Computed values

Compound & Symmetry & System & Functional & Remark & Result \\
\hline
Mg$_2$SnGeN$_4$ & Pmn2$_1$ & CB electrons & r2SCAN with spin–orbit coupling & - & peak τ-scaled power factor σS²/τ at 300 K 1.8 ×10¹⁰ W/(m K² s); peak τ-scaled power factor σS²/τ at 600 K 5.0 ×10¹⁰ W/(m K² s); peak τ-scaled power factor σS²/τ at 900 K 9.1 ×10¹⁰ W/(m K² s) \\
Ba$_4$Mg(CN$_2$)$_4$F$_2$ & P2$_1$/c & hole transport & HSE06 with spin–orbit coupling & - & peak τ-scaled power factor σS²/τ at 300 K 8.4 ×10¹⁰ W/(m K² s); peak τ-scaled power factor σS²/τ at 600 K 12 ×10¹⁰ W/(m K² s); peak τ-scaled power factor σS²/τ at 900 K 12 ×10¹⁰ W/(m K² s) \\
Bi2GeO5 & Cmc21 & electrons & r2SCAN with spin–orbit coupling & - & peak τ-scaled power factor σS²/τ at 300 K 4.0 ×10¹⁰ W/(m K² s); peak τ-scaled power factor σS²/τ at 600 K 11 ×10¹⁰ W/(m K² s); peak τ-scaled power factor σS²/τ at 900 K 18 ×10¹⁰ W/(m K² s) \\
Sb$_2$S$_3$ & P$\bar{1}$ & CB electrons & HSE06 with spin–orbit coupling & - & peak τ-scaled power factor σS²/τ at 300 K 5.0 ×10¹⁰ W/(m K² s); peak τ-scaled power factor σS²/τ at 600 K 13 ×10¹⁰ W/(m K² s); peak τ-scaled power factor σS²/τ at 900 K 19 ×10¹⁰ W/(m K² s) \\
Ho$_2$O$_2$Se & P$\bar{3}$m1 & hole transport & r2SCAN with spin–orbit coupling & - & peak τ-scaled power factor σS²/τ at 300 K 5.7 ×10¹⁰ W/(m K² s); peak τ-scaled power factor σS²/τ at 600 K 14 ×10¹⁰ W/(m K² s); peak τ-scaled power factor σS²/τ at 900 K 28 ×10¹⁰ W/(m K² s) \\
Cu2HgSiTe3S & Cm & holes & r2SCAN with spin–orbit coupling & The undoped crystal's own electrons and holes change the coefficient by 10 μV/K or more up to 10¹⁸ per cm³ at 300 K, up to 10¹⁹ at 600 K and up to 10²⁰ at 900 K, and the second set's often at heavier doping and lower temperature too. Those values, of which some even have their sign reversed, hang on the gap, and on giving electrons and holes the same relaxation time. r2SCAN usually makes a gap too narrow. HSE06 gives these bands a gap of 0.70 eV & maximum PF/τ at 300 K with a Seebeck coefficient of at least 100 μV/K in magnitude 3.9 ×10¹⁰ W/(m K² s); maximum PF/τ at 600 K with a Seebeck coefficient of at least 100 μV/K in magnitude 26 ×10¹⁰ W/(m K² s) \\
Cu$_2$Al$_2$Te$_3$S & C2 & hole transport & HSE06 with spin–orbit coupling & - & maximum PF/τ at 300 K with a Seebeck coefficient of at least 100 μV/K in magnitude 5.6 ×10¹⁰ W/(m K² s) \\
Ag(XeF$_2$)$_2$(PF$_6$) & I4/mcm & CB electrons & HSE06 with spin–orbit coupling & - & peak τ-scaled power factor σS²/τ at 300 K 8.0 ×10¹⁰ W/(m K² s); peak τ-scaled power factor σS²/τ at 600 K 21 ×10¹⁰ W/(m K² s); peak τ-scaled power factor σS²/τ at 900 K 29 ×10¹⁰ W/(m K² s) \\
CaO$_2$ & Immm & CB electrons & HSE06 with spin–orbit coupling & - & maximum PF/τ at 300 K with a Seebeck coefficient of at least 100 μV/K in magnitude 14 ×10¹⁰ W/(m K² s) \\
Bi2ZnZrO6 & R3 & holes & HSE06 with spin–orbit coupling & - & peak τ-scaled power factor σS²/τ at 300 K 33 ×10¹⁰ W/(m K² s); peak τ-scaled power factor σS²/τ at 600 K 44 ×10¹⁰ W/(m K² s); peak τ-scaled power factor σS²/τ at 900 K 44 ×10¹⁰ W/(m K² s) \\
Sn2IF3 & Cmcm & electrons & HSE06 with spin–orbit coupling & - & maximum PF/τ at 300 K with a Seebeck coefficient of at least 100 μV/K in magnitude 18 ×10¹⁰ W/(m K² s) \\
HgZnSe$_2$ & P$\bar{4}$m2 & hole transport & r2SCAN with spin–orbit coupling & The undoped crystal's own electrons and holes change the coefficient by 10 μV/K or more up to 10¹⁸ per cm³ at 600 K and up to 10¹⁹ at 900 K, and the second set's often at heavier doping and lower temperature too. Those values, of which some even have their sign reversed, hang on the gap, and on giving electrons and holes the same relaxation time. r2SCAN usually makes a gap too narrow. HSE06 gives these bands a gap of 0.79 eV & peak τ-scaled power factor σS²/τ at 300 K 6.5 ×10¹⁰ W/(m K² s); peak τ-scaled power factor σS²/τ at 600 K 23 ×10¹⁰ W/(m K² s); peak τ-scaled power factor σS²/τ at 900 K 48 ×10¹⁰ W/(m K² s) \\
C$_{12}$H$_{12}$CdCl$_2$N$_2$O$_2$ & P$\bar{1}$ & hole transport & HSE06 with spin–orbit coupling & - & peak τ-scaled power factor σS²/τ at 300 K 5.1 ×10¹⁰ W/(m K² s); peak τ-scaled power factor σS²/τ at 600 K 7.0 ×10¹⁰ W/(m K² s); peak τ-scaled power factor σS²/τ at 900 K 7.5 ×10¹⁰ W/(m K² s) \\
CuBe$_2$GaSe$_4$ & I$\bar{4}$2m & hole transport & r2SCAN with spin–orbit coupling & - & maximum PF/τ at 300 K with a Seebeck coefficient of at least 100 μV/K in magnitude 12 ×10¹⁰ W/(m K² s) \\
Bi$_2$Te$_2$S & P2$_1$/m & CB electrons & HSE06 with spin–orbit coupling & - & peak τ-scaled power factor σS²/τ at 300 K 23 ×10¹⁰ W/(m K² s); peak τ-scaled power factor σS²/τ at 600 K 50 ×10¹⁰ W/(m K² s); peak τ-scaled power factor σS²/τ at 900 K 69 ×10¹⁰ W/(m K² s) \\
C10H8AgN3O2 & P2/c & holes & r2SCAN with spin–orbit coupling & The undoped crystal's own electrons and holes change the coefficient by 10 μV/K or more up to 10¹⁹ per cm³ at 900 K, and the second set's often at heavier doping and lower temperature too. Those values hang on the gap, and on giving electrons and holes the same relaxation time. r2SCAN usually makes a gap too narrow. HSE06 gives these bands a gap of 2.16 eV & peak τ-scaled power factor σS²/τ at 300 K 14 ×10¹⁰ W/(m K² s); peak τ-scaled power factor σS²/τ at 600 K 25 ×10¹⁰ W/(m K² s); peak τ-scaled power factor σS²/τ at 900 K 31 ×10¹⁰ W/(m K² s) \\
SrHfSiO$_5$ & C2/c & CB electrons & HSE06 with spin–orbit coupling & - & maximum PF/τ at 300 K with a Seebeck coefficient of at least 100 μV/K in magnitude 3.1 ×10¹⁰ W/(m K² s); maximum PF/τ at 600 K with a Seebeck coefficient of at least 100 μV/K in magnitude 9.2 ×10¹⁰ W/(m K² s) \\
PrCuPb & P6$_3$/mmc & CB electrons & HSE06 & - & peak τ-scaled power factor σS²/τ at 300 K 1.8 ×10¹⁰ W/(m K² s); peak τ-scaled power factor σS²/τ at 600 K 4.6 ×10¹⁰ W/(m K² s); peak τ-scaled power factor σS²/τ at 900 K 7.9 ×10¹⁰ W/(m K² s) \\
CaInBr$_3$ & Cmcm & CB electrons & r2SCAN with spin–orbit coupling & - & peak τ-scaled power factor σS²/τ at 300 K 13 ×10¹⁰ W/(m K² s); peak τ-scaled power factor σS²/τ at 600 K 30 ×10¹⁰ W/(m K² s); peak τ-scaled power factor σS²/τ at 900 K 42 ×10¹⁰ W/(m K² s) \\
monazite LaPO$_4$ & - & hole transport & HSE06 with spin–orbit coupling & - & peak τ-scaled power factor σS²/τ at 300 K 7.9 ×10¹⁰ W/(m K² s); peak τ-scaled power factor σS²/τ at 600 K 13 ×10¹⁰ W/(m K² s); peak τ-scaled power factor σS²/τ at 900 K 13 ×10¹⁰ W/(m K² s) \\
aluminate sodalite Sr$_4$Al$_6$O$_{12}$S & - & CB electrons & r2SCAN with spin–orbit coupling & - & peak τ-scaled power factor σS²/τ at 300 K 2.7 ×10¹⁰ W/(m K² s); peak τ-scaled power factor σS²/τ at 600 K 7.6 ×10¹⁰ W/(m K² s); peak τ-scaled power factor σS²/τ at 900 K 14 ×10¹⁰ W/(m K² s) \\
BaO$_2$ & C2/c & hole transport & r2SCAN with spin–orbit coupling & - & peak τ-scaled power factor σS²/τ at 300 K 30 ×10¹⁰ W/(m K² s); peak τ-scaled power factor σS²/τ at 600 K 58 ×10¹⁰ W/(m K² s); peak τ-scaled power factor σS²/τ at 900 K 72 ×10¹⁰ W/(m K² s) \\
SrGa$_2$P$_2$ & R$\bar{3}$m & hole transport & HSE06 with spin–orbit coupling & - & peak τ-scaled power factor σS²/τ at 300 K 2.3 ×10¹⁰ W/(m K² s); peak τ-scaled power factor σS²/τ at 600 K 6.3 ×10¹⁰ W/(m K² s); peak τ-scaled power factor σS²/τ at 900 K 11 ×10¹⁰ W/(m K² s) \\
AgIn3Se5 & P1 & holes & r2SCAN with spin–orbit coupling & The undoped crystal's own electrons and holes change the coefficient by 10 μV/K or more up to 10¹⁸ per cm³ at 900 K, and the second set's often at heavier doping and lower temperature too. Those values hang on the gap, and on giving electrons and holes the same relaxation time. r2SCAN usually makes a gap too narrow. HSE06 gives these bands a gap of 1.28 eV & peak τ-scaled power factor σS²/τ at 300 K 9.0 ×10¹⁰ W/(m K² s); peak τ-scaled power factor σS²/τ at 600 K 24 ×10¹⁰ W/(m K² s); peak τ-scaled power factor σS²/τ at 900 K 34 ×10¹⁰ W/(m K² s) \\
Dion–Jacobson CsNdTa$_2$O$_7$ & P4/mmm & CB electrons & r2SCAN with spin–orbit coupling & - & peak τ-scaled power factor σS²/τ at 300 K 5.2 ×10¹⁰ W/(m K² s); peak τ-scaled power factor σS²/τ at 600 K 12 ×10¹⁰ W/(m K² s); peak τ-scaled power factor σS²/τ at 900 K 22 ×10¹⁰ W/(m K² s) \\
RuSbP & Pmn2$_1$ & hole transport & HSE06 with spin–orbit coupling & - & peak τ-scaled power factor σS²/τ at 300 K 13 ×10¹⁰ W/(m K² s); peak τ-scaled power factor σS²/τ at 600 K 47 ×10¹⁰ W/(m K² s); peak τ-scaled power factor σS²/τ at 900 K 85 ×10¹⁰ W/(m K² s) \\
PbSe$_3$ & P2$_1$/m & CB electrons & HSE06 with spin–orbit coupling & - & peak τ-scaled power factor σS²/τ at 900 K 38 ×10¹⁰ W/(m K² s) \\
CaSb$_2$F$_{12}$ & P$\bar{1}$ & hole transport & r2SCAN with spin–orbit coupling & The holes are so heavy that they may hop rather than move in bands, which the calculation assumes & peak τ-scaled power factor σS²/τ at 300 K 4.0 ×10¹⁰ W/(m K² s); peak τ-scaled power factor σS²/τ at 600 K 3.6 ×10¹⁰ W/(m K² s) \\
PbPdO$_2$ & Imma & hole transport & r2SCAN with spin–orbit coupling & The undoped crystal's own electrons and holes change the coefficient by 10 μV/K or more up to 10¹⁹ per cm³ at 300 K, up to 10²⁰ at 600 K and up to 10²⁰ at 900 K, and the second set's often at heavier doping and lower temperature too. Those values hang on the overlap, and on giving electrons and holes the same relaxation time. r2SCAN can close a real gap. HSE06 gives these bands a gap of 0.94 eV & peak τ-scaled power factor σS²/τ at 300 K 2.2 ×10¹⁰ W/(m K² s); peak τ-scaled power factor σS²/τ at 600 K 8.0 ×10¹⁰ W/(m K² s); peak τ-scaled power factor σS²/τ at 900 K 19 ×10¹⁰ W/(m K² s) \\
Zn4Si2O7(OH)2·H2O & Imm2 & holes & r2SCAN with spin–orbit coupling & - & peak τ-scaled power factor σS²/τ at 300 K 12 ×10¹⁰ W/(m K² s); peak τ-scaled power factor σS²/τ at 600 K 16 ×10¹⁰ W/(m K² s); peak τ-scaled power factor σS²/τ at 900 K 16 ×10¹⁰ W/(m K² s) \\
LiCa$_4$B$_3$N$_6$ & Im$\bar{3}$m & CB electrons & HSE06 with spin–orbit coupling & - & peak τ-scaled power factor σS²/τ at 300 K 2.6 ×10¹⁰ W/(m K² s); peak τ-scaled power factor σS²/τ at 600 K 7.1 ×10¹⁰ W/(m K² s); peak τ-scaled power factor σS²/τ at 900 K 13 ×10¹⁰ W/(m K² s) \\
Hg$_2$GeSe$_4$ & I$\bar{4}$ & hole transport & HSE06 with spin–orbit coupling & - & peak τ-scaled power factor σS²/τ at 300 K 9.7 ×10¹⁰ W/(m K² s); peak τ-scaled power factor σS²/τ at 600 K 32 ×10¹⁰ W/(m K² s); peak τ-scaled power factor σS²/τ at 900 K 55 ×10¹⁰ W/(m K² s) \\